According to PBEsol + spin-orbit coupling, Pt2Ge [I4/mmm] has a phonon energy below which half of the resistivity at 77 K lies of 6.5 meV. According to r2SCAN with HSE06 band edges, Mo on V's site in BaAg2MgV2O8 [P-3] has a unpaired electrons (charge +1) of 0.00, a unpaired electrons (charge 0) of 1 and a unpaired electrons (charge -1) of 0.00. At the r²SCAN level, MgFe2As2 [P-4m2] shows a magnetic moment of 0.00 μB/atom. According to r²SCAN, In5Sb [Amm2] has an electrons per atom (filled shells, In 5s) of 1.3, a band centre from the Fermi level (filled shells, In 5s) of -4.68 eV, an electrons per atom (filled shells, In 5p) of 1.7, a band centre from the Fermi level (filled shells, In 5p) of -3.56 eV, an electrons per atom (filled shells, Sb 5s) of 1.6 and a band centre from the Fermi level (filled shells, Sb 5s) of -8.98 eV. At the GGA-PBEsol level, Zr3NbGa2N2 [P3m1] (same cell size and shape as Ti3NbGa2N2) shows a lowest optical phonon at the zone centre (negative if imaginary) of 93.84 cm⁻¹. According to r2SCAN+rVV10, C2H8NBr [P21/m] has an energy above hull of 47 meV/atom, a cohesive energy of 3.73 eV/atom and a density of 1.87 g/cm³. According to r2SCAN+U, La3CeO4Cl4 [Pmm2] has an electrons per atom (filled shells, Ce 4f) of 1.2, a band centre from the valence band top (filled shells, Ce 4f) of -0.38 eV, an electrons per atom (filled shells, O 2p) of 4.7, a band centre from the valence band top (filled shells, O 2p) of -3.75 eV, an electrons per atom (filled shells, Cl 3p) of 5.4 and a band centre from the valence band top (filled shells, Cl 3p) of -4.50 eV. At the r²SCAN level, BiInTa2O8 [P-1] (T = 600 K) shows a frequency below which heat is carried in 100 nm grains (50%) of 68 cm-1 and a frequency below which heat is carried in 100 nm grains (90%) of 438 cm-1.